{"compound": "Nd(HCO₂)₃", "space_group": "R3m, No. 160", "method": "DFT-r2SCAN", "remark": "signs depend on the cell's orientation", "second-order non-linear optical coefficient d22 [pm/V]": 2.41, "second-order non-linear optical coefficient d33 [pm/V]": -0.64, "second-order non-linear optical coefficient d31 [pm/V]": -0.01}
{"compound": "CoNbSn", "space_group": "F4̄3m, No. 216", "method": "DFT-r2SCAN", "remark": "signs depend on the cell's orientation", "second-order non-linear optical coefficient d14 [pm/V]": 118}
{"compound": "H₄MgSr", "space_group": "Cmc2₁, No. 36", "method": "DFT-r2SCAN", "remark": "signs depend on the cell's orientation", "second-order non-linear optical coefficient d33 [pm/V]": 3.87, "second-order non-linear optical coefficient d32 [pm/V]": 0.29, "second-order non-linear optical coefficient d31 [pm/V]": -0.11}
{"compound": "MgCdTe2", "space_group": "Pmn21", "method": "DFT-r2SCAN", "remark": "signs depend on the cell's orientation", "second-order non-linear optical coefficient d33 [pm/V]": 32.2, "second-order non-linear optical coefficient d31 [pm/V]": -14.3, "second-order non-linear optical coefficient d32 [pm/V]": -12.6}
{"compound": "CuGa₅S₈", "space_group": "P4̄2m, No. 111", "method": "DFT-r2SCAN", "remark": "signs depend on the cell's orientation", "second-order non-linear optical coefficient d14 [pm/V]": -15.6}
{"compound": "BaO₁₂Sr₃Zr₄", "space_group": "Pm, No. 6", "method": "DFT-r2SCAN", "remark": "signs depend on the cell's orientation", "second-order non-linear optical coefficient d11 [pm/V]": 0.51, "second-order non-linear optical coefficient d33 [pm/V]": -0.36, "second-order non-linear optical coefficient d13 [pm/V]": -0.16, "second-order non-linear optical coefficient d32 [pm/V]": -0.13, "second-order non-linear optical coefficient d31 [pm/V]": 0.09, "second-order non-linear optical coefficient d12 [pm/V]": -0.08}
{"compound": "GeHf₂O₈Zr", "space_group": "I4̄2m, No. 121", "method": "DFT-r2SCAN", "remark": "signs depend on the cell's orientation", "second-order non-linear optical coefficient d14 [pm/V]": 2.62}
{"compound": "O₁₄Rb₃V₅", "space_group": "P31m, No. 157", "method": "DFT-r2SCAN", "remark": "signs depend on the cell's orientation", "second-order non-linear optical coefficient d31 [pm/V]": -11.3, "second-order non-linear optical coefficient d11 [pm/V]": 5.11, "second-order non-linear optical coefficient d33 [pm/V]": 0.74}
{"compound": "Ba₂InS₅Y", "space_group": "Cmc2₁, No. 36", "method": "DFT-r2SCAN", "remark": "signs depend on the cell's orientation", "second-order non-linear optical coefficient d31 [pm/V]": -9.32, "second-order non-linear optical coefficient d33 [pm/V]": 2.28, "second-order non-linear optical coefficient d32 [pm/V]": 1.25}
{"compound": "Na₂HPO₃·5H₂O", "space_group": "Pmn2₁, No. 31", "method": "DFT-r2SCAN", "remark": "signs depend on the cell's orientation", "second-order non-linear optical coefficient d31 [pm/V]": 0.21, "second-order non-linear optical coefficient d32 [pm/V]": -0.08, "second-order non-linear optical coefficient d33 [pm/V]": -0.02}
{"compound": "51R-CSi", "space_group": "R3m, No. 160", "method": "DFT-r2SCAN", "remark": "signs depend on the cell's orientation", "second-order non-linear optical coefficient d33 [pm/V]": 9.17, "second-order non-linear optical coefficient d31 [pm/V]": -5.76, "second-order non-linear optical coefficient d22 [pm/V]": 0.48}